DFT results

compound & symmetry & theory & result \\
\hline
BiSb7Te12 & C2/m & r2SCAN+rVV10 shifted to the HSE06 gap & refractive index at long wavelengths 5.99; electronic permittivity 35.9; refractive index at 589 nm 5.96; birefringence at long wavelengths 0.520; birefringence at 589 nm 2.117; onset of direct absorption at 1 per μm 0.66 eV \\
C4H8ErNO8 & P2_1 & r2SCAN+rVV10 shifted to the HSE06 gap & refractive index at long wavelengths 1.61; electronic permittivity 2.60; refractive index at 589 nm 1.63; birefringence at long wavelengths 0.049; birefringence at 589 nm 0.053; Abbe number 57 \\
U3PbRb4O12 & Im-3m & r2SCAN shifted to the HSE06 gap & refractive index at long wavelengths 2.05; electronic permittivity 4.22; refractive index at 589 nm 2.12; Abbe number 21; onset of direct absorption at 1 per μm 4.29 eV; computed onset above band gap 0.81 eV \\
BiAgCaTe3 & P2_1/m & r2SCAN shifted to the HSE06 gap with spin–orbit coupling & refractive index at long wavelengths 3.89; electronic permittivity 15.1; refractive index at 589 nm 4.11; birefringence at long wavelengths 0.280; birefringence at 589 nm 0.653; onset of direct absorption at 1 per μm 0.87 eV \\
MgGaAlTeSe3 & P1 & r2SCAN+rVV10 shifted to the HSE06 gap & refractive index at long wavelengths 2.45; electronic permittivity 6.02; refractive index at 589 nm 2.62; birefringence at long wavelengths 0.039; birefringence at 589 nm 0.063; Abbe number 11 \\
V2TiCrO6 & R3 & r2SCAN+U shifted to the HSE06 gap & refractive index at long wavelengths 2.76; electronic permittivity 7.62; refractive index at 589 nm 3.29; birefringence at long wavelengths 0.121; birefringence at 589 nm 0.822; onset of direct absorption at 1 per μm 1.62 eV \\
Li4BeF6 & Cc & r2SCAN shifted to the HSE06 gap & refractive index at long wavelengths 1.34; electronic permittivity 1.79; refractive index at 589 nm 1.34; birefringence at long wavelengths 0.002; birefringence at 589 nm 0.002; Abbe number 130 \\
CmSI & R-3m & r2SCAN+rVV10 shifted to the HSE06 gap & refractive index at long wavelengths 2.29; electronic permittivity 5.26; refractive index at 589 nm 2.40; birefringence at long wavelengths 0.053; birefringence at 589 nm 0.066; Abbe number 16 \\
TlBi(SeO4)2 & R-3 & r2SCAN shifted to the HSE06 gap with spin–orbit coupling & refractive index at long wavelengths 1.95; electronic permittivity 3.80; refractive index at 589 nm 2.01; birefringence at long wavelengths 0.018; birefringence at 589 nm 0.020; Abbe number 23 \\
C26H39Cl2N2O4Y & C2 & r2SCAN+rVV10 shifted to the HSE06 gap & refractive index at long wavelengths 1.68; electronic permittivity 2.82; refractive index at 589 nm 1.71; birefringence at long wavelengths 0.136; birefringence at 589 nm 0.158; Abbe number 30 \\
Bi2Sr2Te5 & P-3m1 & r2SCAN+rVV10 shifted to the HSE06 gap & refractive index at long wavelengths 3.50; electronic permittivity 12.3; refractive index at 589 nm 4.53; birefringence at long wavelengths 0.241; birefringence at 589 nm 0.558; onset of direct absorption at 1 per μm 1.45 eV \\
NaYSn2Br8 & P2/m & r2SCAN+rVV10 shifted to the HSE06 gap & refractive index at long wavelengths 2.08; electronic permittivity 4.34; refractive index at 589 nm 2.19; birefringence at long wavelengths 0.020; birefringence at 589 nm 0.041; Abbe number 13 \\
In2Sc4O9 & P-3c1 & r2SCAN shifted to the HSE06 gap & refractive index at long wavelengths 2.00; electronic permittivity 4.00; refractive index at 589 nm 2.04; birefringence at long wavelengths 0.057; birefringence at 589 nm 0.061; Abbe number 37 \\
double perovskite TiCoLa2O6 & - & r2SCAN+U shifted to the HSE06 gap & refractive index at long wavelengths 2.21; electronic permittivity 4.87; refractive index at 589 nm 2.27; birefringence at long wavelengths 0.022; birefringence at 589 nm 0.023; Abbe number 25 \\
C16H14ClNO3S & P1 & r2SCAN+rVV10 shifted to the HSE06 gap & refractive index at long wavelengths 1.89; electronic permittivity 3.56; refractive index at 589 nm 1.99; birefringence at long wavelengths 0.611; birefringence at 589 nm 0.784; Abbe number 9.4 \\
CdBaSb & C2/m & r2SCAN+rVV10 shifted to the HSE06 gap & refractive index at long wavelengths 3.49; electronic permittivity 12.2; refractive index at 589 nm 4.74; birefringence at long wavelengths 0.390; birefringence at 589 nm 1.240; onset of direct absorption at 1 per μm 1.17 eV \\